Calculated properties

According to r2SCAN+rVV10 with independent particles and HSE06's gap, C3A (Ca3Al2O6) (No. 166) has a Abbe number of 43.6, a spread of the onset of absorption between polarisations of 0.27 eV, an electronic permittivity by independent particles of 2.93, a limiting solar efficiency of a film 500 nm thick of 0.0 % and an absorption coefficient at 589 nm of 0.00 per μm.